First-principles data

[DFT (r2SCAN)] Pd6AuGe (space group P4/mmm): average Bader volume per Pd atom = 15.1 Å³, average Bader volume per Au atom = 17.6 Å³, average Bader volume per Ge atom = 13.2 Å³
[DFT (r2SCAN)] gadolinium tantalum oxide (GdTa7O19) (space group P-6c2): average Bader volume per Gd atom = 15.4 Å³, average Bader volume per Ta atom = 8.9 Å³, average Bader volume per O atom = 13.2 Å³
[r²SCAN+rVV10] RbNa3Ag2Sb2 (space group Pm): average Bader volume per Rb atom = 27.8 Å³, average Bader volume per Na atom = 11.7 Å³, average Bader volume per Ag atom = 30.8 Å³, average Bader volume per Sb atom = 53.1 Å³
[r²SCAN+rVV10] stannous fluoride (space group Cc): average Bader volume per Sn atom = 22.3 Å³, average Bader volume per F atom = 14.5 Å³
[r²SCAN+U] NiTi2O2(PO4)2 (space group P21/c): average Bader volume per Ni atom = 9.0 Å³, average Bader volume per Ti atom = 7.0 Å³, average Bader volume per P atom = 2.7 Å³, average Bader volume per O atom = 14.4 Å³
[DFT (r2SCAN)] barium rhodium antimonide (BaRh6Sb4) (space group P-6m2): average Bader volume per Ba atom = 22.8 Å³, average Bader volume per Rh atom = 18.2 Å³, average Bader volume per Sb atom = 18.9 Å³
[r²SCAN+rVV10] CsSrVSe4 (space group P21/m): average Bader volume per Cs atom = 38.5 Å³, average Bader volume per Sr atom = 19.6 Å³, average Bader volume per V atom = 10.5 Å³, average Bader volume per Se atom = 38.0 Å³
[DFT (r2SCAN)] V-Pd-Al compound V2Pd8Al (space group C2/m): average Bader volume per V atom = 10.2 Å³, average Bader volume per Pd atom = 16.6 Å³, average Bader volume per Al atom = 7.3 Å³
[DFT (r2SCAN)] Sc3Sb2S (space group P-3m1): average Bader volume per Sc atom = 11.8 Å³, average Bader volume per Sb atom = 36.5 Å³, average Bader volume per S atom = 27.6 Å³
[DFT (r2SCAN)] nickel aluminum arsenide (Ni7AlAs2) (space group I4/mmm): average Bader volume per Ni atom = 12.4 Å³, average Bader volume per Al atom = 5.2 Å³, average Bader volume per As atom = 15.3 Å³
[DFT (r2SCAN)] Zr-Ir-Cu compound Zr3IrCu2 (space group Cmmm): average Bader volume per Zr atom = 14.5 Å³, average Bader volume per Ir atom = 25.3 Å³, average Bader volume per Cu atom = 18.1 Å³
[DFT (r2SCAN)] Tb3SbO7 (space group Cmcm): average Bader volume per Tb atom = 13.8 Å³, average Bader volume per Sb atom = 9.0 Å³, average Bader volume per O atom = 13.8 Å³
[DFT (r2SCAN)] Mg5AuGa2 (space group Pbam): average Bader volume per Mg atom = 7.1 Å³, average Bader volume per Au atom = 41.6 Å³, average Bader volume per Ga atom = 38.5 Å³
[DFT (r2SCAN)] yttrium gallium silicide (Y3Ga3Si2) (space group Cmcm): average Bader volume per Y atom = 16.8 Å³, average Bader volume per Ga atom = 22.7 Å³, average Bader volume per Si atom = 24.2 Å³
[DFT (r2SCAN)] La-Sc-Zn compound La3Sc2Zn3 (space group Immm): average Bader volume per La atom = 26.6 Å³, average Bader volume per Sc atom = 20.3 Å³, average Bader volume per Zn atom = 28.8 Å³
[r²SCAN+U] rubidium lithium plutonium iodide (Rb2LiPuI5) (space group Cmc21): average Bader volume per Rb atom = 31.0 Å³, average Bader volume per Li atom = 4.3 Å³, average Bader volume per Pu atom = 26.7 Å³, average Bader volume per I atom = 58.4 Å³
[DFT (r2SCAN)] copper iron selenide (Cu2FeSe4) (space group Imma): average Bader volume per Cu atom = 13.4 Å³, average Bader volume per Fe atom = 10.5 Å³, average Bader volume per Se atom = 25.2 Å³
[DFT (r2SCAN)] Ag-In-Ga compound Ag4InGa2 (space group P1): average Bader volume per Ag atom = 18.7 Å³, average Bader volume per In atom = 19.6 Å³, average Bader volume per Ga atom = 16.6 Å³
[DFT (r2SCAN)] Eu-Ni compound EuNi5 (space group P6/mmm): average Bader volume per Eu atom = 16.9 Å³, average Bader volume per Ni atom = 13.0 Å³
[DFT (r2SCAN)] alpha-copper pyrophosphate (space group C2/c): average Bader volume per Cu atom = 10.2 Å³, average Bader volume per P atom = 2.8 Å³, average Bader volume per O atom = 13.9 Å³
[r²SCAN+rVV10] lanthanum bismuth antimonide (La3BiSb2) (space group Immm): average Bader volume per La atom = 24.7 Å³, average Bader volume per Bi atom = 46.6 Å³, average Bader volume per Sb atom = 45.6 Å³
[DFT (r2SCAN)] calcium copper scandium sulfide (CaCuScS3) (space group Pnma): average Bader volume per Ca atom = 13.4 Å³, average Bader volume per Cu atom = 12.3 Å³, average Bader volume per Sc atom = 10.1 Å³, average Bader volume per S atom = 26.0 Å³
[DFT (r2SCAN)] Ba-Fe-Ga compound BaFe2Ga3 (space group Cmcm): average Bader volume per Ba atom = 26.3 Å³, average Bader volume per Fe atom = 14.9 Å³, average Bader volume per Ga atom = 19.4 Å³
[r²SCAN+rVV10] francium scandium sulfide (Fr3ScS3) (space group C2/m): average Bader volume per Fr atom = 44.8 Å³, average Bader volume per Sc atom = 11.7 Å³, average Bader volume per S atom = 40.6 Å³
[DFT (r2SCAN)] HfCo4Ru (space group F-43m): average Bader volume per Hf atom = 12.4 Å³, average Bader volume per Co atom = 11.7 Å³, average Bader volume per Ru atom = 17.4 Å³
[DFT (r2SCAN)] barium hexafluorohafnate (space group Fm-3m): average Bader volume per Ba atom = 26.7 Å³, average Bader volume per Hf atom = 9.8 Å³, average Bader volume per F atom = 18.0 Å³
[DFT (r2SCAN)] Ba-Mg-Zn compound BaMg3Zn2 (space group C2/m): average Bader volume per Ba atom = 31.7 Å³, average Bader volume per Mg atom = 12.2 Å³, average Bader volume per Zn atom = 43.0 Å³
[DFT (r2SCAN)] ZrAu8 (space group I4/mmm): average Bader volume per Zr atom = 12.5 Å³, average Bader volume per Au atom = 18.7 Å³
[DFT (r2SCAN)] yttrium palladium silicide (Y2PdSi2) (space group C2/m): average Bader volume per Y atom = 16.1 Å³, average Bader volume per Pd atom = 21.8 Å³, average Bader volume per Si atom = 23.0 Å³
[r²SCAN+rVV10] Y4Sb2PSe (space group P2/m): average Bader volume per Y atom = 16.1 Å³, average Bader volume per Sb atom = 39.8 Å³, average Bader volume per P atom = 33.0 Å³, average Bader volume per Se atom = 32.8 Å³
[DFT (r2SCAN)] manganese iron germanide (Mn2FeGe5) (space group P-4n2): average Bader volume per Mn atom = 11.4 Å³, average Bader volume per Fe atom = 11.7 Å³, average Bader volume per Ge atom = 16.3 Å³
[DFT (r2SCAN)] barium lanthanum zirconium oxide (Ba4LaZr3O12) (space group Im-3m): average Bader volume per Ba atom = 23.9 Å³, average Bader volume per La atom = 16.3 Å³, average Bader volume per Zr atom = 10.0 Å³, average Bader volume per O atom = 14.8 Å³